First-principles data

When KZrS₂ [P3̄m1] is calculated with r2SCAN, the net magnetic moment μ is 0.0 μ_B/atom.